Calculated properties

When Sn3Co4Mn4Ti4Ge (space group P-43m) is calculated with r2SCAN, the unit cell volume is 212.0 Å³ and the number of formula units Z is 1.
When Sn3C2Ge (space group Cm) is calculated with LDA, the unit cell volume is 222.6 Å³, the number of atoms in the cell is 12 and the volume per atom is 18.55 Å³.
When Ca3Na3AsSb2 (space group P-62m) is calculated with r²SCAN+D4+SOC, the unit cell volume is 244.3 Å³ and the number of atoms in the cell is 9.
We ran SevenNet-l3i5 (machine-learned potential) on BeZnSeTe (space group P3m1) and found that its unit cell volume (Z = 3) is 281.9 Å³.
We ran PBEsol on AlTlCu2Se4 (space group I-4) and found that its unit cell volume is 370.2 Å³ and its number of atoms in the cell is 16.
We ran PET-OMat-S (machine-learned potential) on SnTiMg4O8 (space group P-1) and found that its unit cell volume is 175.8 Å³ and its number of atoms in the cell is 14.
When AgMn3Ti8 (space group P4/mmm) is calculated with r2SCAN, the unit cell volume is 181.7 Å³ and the number of atoms in the cell is 12.
We ran HSE06+D3 on CAsF5N2OSe2 (space group P2_1/c) and found that its unit cell volume is 746.2 Å³ and its number of atoms in the cell is 48.
We ran PBEsol on GaCoHf4 (space group P4/mcc) and found that its unit cell volume is 219.5 Å³ and its number of formula units Z is 2.
We ran PBEsol on TiHfSe4 (space group Pc) and found that its unit cell volume (12 atoms) is 255.4 Å³.
When Ti4N3 (space group Cmmm) is calculated with optB88-vdW, the unit cell volume (Z = 2) is 151.5 Å³.
When ScNbCo2Sb2 (space group R3m) is calculated with LDA, the unit cell volume (hexagonal axes) is 307.1 Å³ and the number of formula units Z is 3.